HSE gives Ru4NiGe5 in C2/m a volume of the conventional unit cell (Z = 2) of 266.5 Å³. GGA-PBE predicts that ε-Hf3N2 has a volume of the conventional unit cell (hexagonal axes) of 210.3 Å³, a number of atoms in the cell of 15 and a volume per atom of 14.02 Å³. r²SCAN predicts that ZnSiO3 (zinc metasilicate) in R3c has a volume of the conventional unit cell (hexagonal axes) of 252.8 Å³, a number of formula units Z of 6 and a volume per atom of 8.425 Å³. SevenNet-0 (machine-learned potential) gives LaIrAl3 in I4mm (remark: doubtful: it relaxed to a cell whose proportions differ from the given one's by over 8%) a volume of the conventional unit cell (10 atoms) of 206.2 Å³ and a volume per atom of 20.62 Å³. GGA-PBEsol predicts that WRh6Sn in P4/mmm has a volume of the conventional unit cell (Z = 1) of 115.1 Å³. r²SCAN+rVV10 gives Ba2TiS4 in P21/m a volume of the conventional unit cell (14 atoms) of 389.3 Å³ and a volume per atom of 27.81 Å³. r²SCAN predicts that Y2Cu2Sn3 in Cmcm has a volume of the conventional unit cell of 614.0 Å³ and a number of atoms in the cell of 28. GGA-PBE predicts that BaZrS3 (barium zirconium sulfide) in P63/mmc has a volume of the conventional unit cell (Z = 2) of 259.0 Å³. GGA-PBEsol predicts that Ba3ZrTi2Se9 in P4mm has a volume of the conventional unit cell (Z = 1) of 390.7 Å³ and a volume per atom of 26.05 Å³. GGA-PBE gives La4Co3Ni in Pmm2 a volume of the conventional unit cell (Z = 1) of 181.8 Å³. r²SCAN predicts that Fe3Se4 (triiron tetraselenide) in C2/m has a volume of the conventional unit cell (14 atoms) of 282.2 Å³ and a volume per atom of 20.16 Å³. r²SCAN gives CrRhPt2 in P4/mmm a volume of the conventional unit cell (4 atoms) of 57.32 Å³ and a volume per atom of 14.33 Å³.